GaSi2P (space group R3m); r2SCAN; density 3.23 g/cm³; energy relative to the most stable decomposition products 28 meV per atom
Bi2 O4 Pb1 (space group C2/m, #12); HSE06; computed direct gap E_g,dir 2.266 eV; hole eff. mass (directional harmonic avg.) 0.709 m₀